Calculated properties

[r2SCAN+rVV10] monoclinic Sr₂SiSe₄ [P2₁/m]: Vzz(Si) = 0.55 ×10²¹ V/m², silicon electric field gradient (EFG) asymmetry parameter = 0.36